Crystal; Space group; Theory; Cell volume (hexagonal axes) [Å³]; Number of atoms in the cell
NbTe2; R3m; r2SCAN+rVV10; 248.4; 9